formula	symmetry	case	experiment	theory	remark	result
NaScTe	I4/mmm	-	-	a learned potential, on slabs that it relaxed and DFT didn't	-	mean surface energy of the equilibrium shape, from slabs that a learned potential relaxed and DFT didn't 0.47 J/m²; share of the equilibrium shape on its main form of face, from slabs that a learned potential relaxed and DFT didn't 52 %; flatness of the equilibrium shape, from slabs that a learned potential relaxed and DFT didn't 2.49; elongation of the equilibrium shape, from slabs that a learned potential relaxed and DFT didn't 1; sphericity of the equilibrium shape, from slabs that a learned potential relaxed and DFT didn't 0.81
InScBi	P4/nmm, tetragonal	-	-	DFT-PBEsol	-	density of states within about 0.2 eV of the Fermi level 0.894 states/eV per atom
NbFeB4	P6/mmm, hexagonal	-	-	DFT (r2SCAN)	-	absorption of a small sphere in water (400 to 700 nm) 12 μm²/μm³; absorption of a small sphere in water (700 to 1350 nm) 3.7 μm²/μm³
CaY2ScBi4	P2/m, monoclinic	-	-	r²SCAN+rVV10	-	interband ε2 (3 eV) 11; interband ε2 (5 eV) 9.5
ScFe3B2	P6/mmm, hexagonal	-	-	DFT (r2SCAN)	-	elastic constant (C11) 339 GPa; elastic constant (C12) 90.9 GPa; elastic constant (C13) 168 GPa; elastic constant (C33) 235 GPa; elastic constant (C44) 120 GPa
InAsSe3	C2/m, monoclinic	Se_i defect	-	r²SCAN+rVV10 with HSE06 band edges	further charges may be stable	transition level above valence band (0/-2) 0.74 eV; transition level below conduction band (0/-2) 0.13 eV
Fe5Co3	P4/mmm, tetragonal	-	-	r²SCAN + SOC	-	magnetic anisotropy constant 0.23 MJ/m³; magnetic anisotropy energy 0.016 meV per magnetic atom; magnetic anisotropy field 0.23 T; magnetic hardness parameter 0.22; bound on the energy product 410 kJ/m³; spin magnetisation 2.45 T
CsPb2O4	R3m, rhombohedral	-	-	DFT (r2SCAN)	-	energy above hull 68 meV/atom; cohesive energy 3.66 eV/atom; density 7.12 g/cm³; formation energy with spin-orbit coupling -1.073 eV/atom
CaPdCd	Pnma, orthorhombic	-	-	DFT (r2SCAN)	-	field gradient Vzz (Ca) 1.43 ×10²¹ V/m²; field gradient's asymmetry (Ca) 0.12; quadrupole coupling size (Ca) 1.41 MHz; highest NQR line (Ca) 0.302 MHz; field gradient Vzz (Pd) -5.40 ×10²¹ V/m²; field gradient's asymmetry (Pd) 0.85
Be on F-terminated diamond(111)	-	-	-	DFT (r2SCAN)	-	interface energy -4.09 J/m²
MgCd4Se5	R3m	-	-	DFT (LDA)	-	calculated smallest direct gap 0.615 eV
Tb4As3Se	I4/mmm, tetragonal	-	-	r²SCAN+rVV10	-	volume 24 Å³/atom
elemental chromium	Pm-3n, cubic	-	-	DFT (r2SCAN)	without LO-TO splitting	top optical phonon 342 cm-1
La3Ir3Si	C2/m, monoclinic	-	-	DFT (r2SCAN)	-	field gradient Vzz (Si) 2.36 ×10²¹ V/m²; field gradient's asymmetry (Si) 0.43
MgHf2Zr	P4/mmm, tetragonal	-	-	DFT (r2SCAN)	-	volume 23 Å³/atom
LaRh2P2(100)	P4/nmm, tetragonal	10.4 Å film	-	HISS	doubtful: it includes the strain energy of another functional's geometry	surface energy 1.1 J/m2
monoclinic Bi2Se3O10(110)/cubic CaF2(111) stack	-	-	-	r²SCAN+rVV10 with HSE06 band edges	-	valence offset (film less substrate) 2.13 eV
silicon boron magnesium oxide glass (B/(Si+B+Mg) = 0.34, Mg/(Si+B+Mg) = 0.14)	-	-	-	r²SCAN+rVV10	a learned potential made the glass	electronic dielectric constant 2.27; static dielectric constant 4.70
amorphous SiO2/largely crystalline HfO2 stack with an Pb–Sr oxide layer, 50% Pb and 50% Sr	-	-	-	DFT (r2SCAN)	a learned potential made the glass	threshold shift -1.064 V; added thickness 2.769 Å; energy per cation from its crystalline oxide -0.796 eV
SnO	Cmce	-	SnO (tetragonal, PbO (red) type, P4/nmm): density = 6.25 g/cm³	r²SCAN+rVV10	-	density 6.33 g/cm³
Sc3Ni8Au	R3m, rhombohedral	-	-	DFT (r2SCAN)	-	volume 13 Å³/atom
Ga2Te2Se	I4_1md, tetragonal	-	-	DFT (r2SCAN)	-	hole mass (harmonic mean over directions) 0.317 m_e; highest zone-centre vibration of the computed cell 275.1 cm⁻¹
WAs	Pnma	-	-	DFT (r2SCAN)	-	lattice constant a 6.108 Å; lattice constant b 3.396 Å; lattice constant c 6.295 Å; density 13.16 g/cm³; mean distance to the nearest neighbour 2.552 Å; shortest distance from W to its first shell of neighbours 2.552 Å
Ga0.5625In0.4375As–AlAs heterointerface, pseudomorphic on In0.375Al0.625As(001)	-	-	-	HSE06 + SOC	-	electron barrier from the first layer into the second 0.547 eV; hole barrier from the first layer into the second 0.472 eV; calculated first layer's gap 0.719 eV; calculated second layer's gap 1.74 eV
Sc2HfPd	P4/mmm, tetragonal	-	-	DFT (r2SCAN)	-	volume 20 Å³/atom
Mg3Ni4Sn2	P-3m1, trigonal	-	-	DFT (r2SCAN)	-	states at the Fermi level per eV per atom of its element (Ni 3d) 0.53; states at the Fermi level per eV per atom of its element (Sn 5s) 0.050; states at the Fermi level per eV per atom of its element (Sn 5p) 0.44
ordered W0.25Mo0.75S2	P-6m2, hexagonal	+1.12% shear strain between [1-100] and [0001]	-	PET-OMAD-S+D3(BJ) (machine-learned potential)	-	lowest optical phonon at the zone centre (negative if imaginary) 23.61 cm⁻¹
CuMg2InS4	I-42m, tetragonal	-	-	AMSET without the carriers' screening of phonons (r²SCAN's bands fitted to HSE06's, with spin-orbit coupling)	-	share of polar phonons in the pure crystal's scattering of holes at 600 K 88 %; ratio of the best axis's peak power factor with holes at 600 K by AMSET to the worst axis's at that doping 1.9; peak power factor with holes at 600 K by AMSET along the best axis 10.6 μW/(cm K²); conductivity with 10¹⁹ holes per cm³ at 600 K by AMSET 4 S/cm; mobility with 10¹⁹ holes per cm³ at 600 K by AMSET 3 cm²/(V s)
CaCu	R-3m, rhombohedral	-	-	r²SCAN+rVV10	-	calculated band gap 0.0 eV
TbPt2Sn	P6_3/mmc, hexagonal	-	-	DFT (r2SCAN)	-	wavelength (dip in reflectance) 480 nm; reflectance (dip in reflectance) 33 %
CaBe2As2	P-3m1, trigonal	at 600 K	-	DFT (r2SCAN)	-	cubic forces at classical thermal displacements percent of harmonic 28; four phonon percent of heat carrying phonons scattering 21; tunnelling percent of conductivity 2
Tb4Fe3B6	C2/m, monoclinic	-	-	DFT (r2SCAN)	4f moments left out	log moment slope with log volume 1.49; hydrostatic bulk modulus 98.4 GPa